r2SCAN run on Hg2Pb in Cmmm finished: density = 12.57 g/cm³, cohesive energy = 1.20 eV/atom, states at Fermi level = 0.443 per eV per atom
DD-r²SCANH with spin-orbit coupling run on NaYO2 in C2/c finished: excess of the least direct gap over the band gap by DD-r2SCANH = 0.00 eV
r2SCAN run on Ru2SiSe4 in Fd-3m finished: net magnetic moment = 0.00 μB per atom
PBEsol with the coupling to phonons run on W2MoTc in Fm-3m finished: Sommerfeld coefficient γ = 13.16 mJ/(mol K²)
r²SCAN+rVV10 run on K2Ag2SnS4 in Fddd finished: density = 3.91 g/cm³, energy above competing phases = -3 meV/atom, cohesive energy = 3.45 eV/atom [experiment: K2Ag2SnS4 (orthorhombic): density = 3.954 g/cm³ (calculated from X-ray cell)]
revPBE run on ZnCNi3 in Pm-3m finished: volume = 10.9 Å³ per atom
r²SCAN+D4 run on NbSCl in R3m finished: density = 4.52 g/cm³, energy above competing phases = 62 meV/atom
r2SCAN run on LiIO4 in Pnc2 finished: density = 4.97 g/cm³, energy above competing phases = 136 meV/atom, cohesive energy = 3.07 eV/atom
r²SCAN+rVV10 run on Li3LaSb2 in P-3m1, ISPIN = 1 finished: bulk modulus = 45 GPa
r2SCAN run on Li2SrMg3 in P6/mmm finished: density = 1.78 g/cm³, energy above competing phases = 34 meV/atom, cohesive energy = 1.72 eV/atom, states at Fermi level = 0.70 per eV per atom
HSEsol run on AgMg2InTe4 in I-4 finished: volume = 33.1 Å³ per atom
r2SCAN run on WTaGe2Si2 in P4mm finished: density of states within about 0.2 eV of the Fermi level = 0.220 states/eV per atom, shear modulus (Hill average) = 163.0 GPa, Young's modulus (Hill average) = 381.2 GPa, elastic constant C11 = 331.6 GPa, elastic constant C12 = 130.9 GPa, elastic constant C13 = 93.64 GPa